At the DFT-r2SCAN level, Ti<sub>2</sub>CSb (space group R-3m, No. 166) shows a unit-cell volume (hexagonal axes) of 182.3 Å³ and a number of atoms in the cell of 12.
At the DFT-r2SCAN level, GeC<sub>2</sub>O<sub>6</sub> (space group C222, No. 21) shows a unit-cell volume (18 atoms) of 188.7 Å³.
According to DFT-PBEsol, Rb2TeBr4 (space group I4/mmm) has a unit cell volume of 535.0 Å³ and a number of atoms in the cell of 14.
According to DFT-HSE06, Cs<sub>2</sub>SeN<sub>2</sub> (space group R-3m, No. 166) has a cell volume (hexagonal axes, Z = 3) of 484.6 Å³.
At the PET-OMAD-S+D3(BJ) (machine-learned potential) level, Y<sub>2</sub>GaInN<sub>4</sub> (space group R3m, No. 160) shows a volume of the conventional unit cell (hexagonal axes) of 367.4 Å³ and a number of atoms in the cell of 24.
According to DFT-r2SCAN, MgBi<sub>2</sub>PbO<sub>8</sub> (space group P-1, No. 2) has a unit cell volume (12 atoms) of 158.6 Å³ and a volume per atom of 13.22 Å³.
At the EAM (force field) level, Pd shows a cell volume of 58.88 Å³ and a number of atoms in the cell of 4.
According to DFT-PBEsol, Al<sub>5</sub>ZrTi<sub>2</sub> (space group I4/mmm, No. 139) has a unit cell volume (16 atoms) of 262.1 Å³.